Calculated properties

compound & symmetry & functional & remark & result \\
\hline
tetragonal TaZrInAl & P4mm, No. 99 & HSE06 hybrid DFT & - & conventional cell volume 76.10 Å³; number of formula units Z 1 \\
orthorhombic MgPtAu$_{4}$ & Amm2, No. 38 & r2SCAN meta-GGA & - & conventional cell volume (12 atoms) 202.4 Å³; volume per atom 16.87 Å³ \\
Rb4MnNi3F12 & R-3m & PBE+U & - & conventional cell volume (hexagonal axes, 60 atoms) 937.8 Å³ \\
monoclinic RbCuWS$_{4}$ & P2$_{1}$/m, No. 11 & r²SCAN+rVV10 & - & conventional cell volume 355.0 Å³; number of formula units Z 2; volume per atom 25.36 Å³ \\
rhombohedral Au$_{2}$Ag$_{3}$ & R$\bar{3}$m, No. 166 & DFT-LDA & - & conventional cell volume (hexagonal axes, 15 atoms) 246.0 Å³; volume per atom 16.40 Å³ \\
monoclinic Cs$_{3}$BaZrSbTe$_{3}$ & P2$_{1}$/c, No. 14 & r2SCAN meta-GGA & - & conventional cell volume (Z = 4) 1836 Å³; volume per atom 51.01 Å³ \\
orthorhombic La$_{3}$ScTi$_{5}$Ga$_{6}$ & F222, No. 22 & DFT (PBEsol) & - & conventional cell volume 1260 Å³; number of atoms in the cell 60 \\
tetragonal Li$_{2}$Pd$_{2}$Al & I4/mmm, No. 139 & DFT (PBEsol) & - & conventional cell volume 141.1 Å³; number of formula units Z 2 \\
triclinic Ag$_{3}$ZrNbS$_{5}$ & P1, No. 1 & r²SCAN+rVV10 & - & conventional cell volume (Z = 4) 822.0 Å³; volume per atom 20.55 Å³ \\
Zr2CTe & P63/mmc & DFT (PBEsol) & - & conventional cell volume (Z = 2) 141.2 Å³ \\
famatinite Cu$_{3}$SbS$_{4}$ & I$\bar{4}$2m, No. 121 & HSE06 hybrid DFT & - & conventional cell volume (16 atoms) 315.4 Å³ \\
cubic perovskite strontium metasilicate & - & HSE06 hybrid DFT & - & conventional cell volume (5 atoms) 48.60 Å³ \\
rhombohedral ScSbO$_{3}$ & R$\bar{3}$, No. 148 & DFT (PBEsol) & - & conventional cell volume (hexagonal axes) 395.2 Å³; number of formula units Z 6; volume per atom 13.17 Å³ \\
tetragonal VMoSe$_{5}$ & I4mm, No. 107 & DFT (PBE) & - & conventional cell volume 512.7 Å³; number of formula units Z 2 \\
Ni6SbTe2 & I4mm & WC & - & conventional cell volume (Z = 2) 272.8 Å³ \\
FeSi-type ruthenium monosilicide & P2$_{1}$3, No. 198 & r2SCAN meta-GGA & - & conventional cell volume 104.1 Å³; number of atoms in the cell 8; volume per atom 13.02 Å³ \\
rhombohedral KCd(NO$_{2}$)$_{3}$ & R3, No. 146 & r2SCAN meta-GGA & - & conventional cell volume (hexagonal axes) 450.4 Å³; number of atoms in the cell 33; volume per atom 13.65 Å³ \\
trigonal NbGeC$_{2}$ & P3m1, No. 156 & r2SCAN meta-GGA & - & conventional cell volume (16 atoms) 210.4 Å³ \\
orthorhombic NiIrSi$_{2}$ & Pmn2$_{1}$, No. 31 & DFT (PBEsol) & - & conventional cell volume (Z = 2) 105.0 Å³; volume per atom 13.12 Å³ \\
Ba2LuTaO6 & Fm-3m & SCAN+rVV10 & - & conventional cell volume (Z = 4) 583.4 Å³; volume per atom 14.59 Å³ \\
monoclinic FeCu$_{2}$ & P2$_{1}$/m, No. 11 & PET-OMat-S (machine-learned potential) & not the ground state & conventional cell volume (6 atoms) 70.89 Å³ \\
monoclinic AuSbTe & C2/m, No. 12 & r2SCAN meta-GGA & - & conventional cell volume 317.5 Å³; number of formula units Z 4; volume per atom 26.46 Å³ \\
Ta2SiTe4 & P21/c & r²SCAN+rVV10 & - & conventional cell volume 363.6 Å³; number of atoms in the cell 14 \\
cubic silicon tetrafluoride & I$\bar{4}$3m, No. 217 & r²SCAN+rVV10 & - & conventional cell volume 144.1 Å³; number of atoms in the cell 10 \\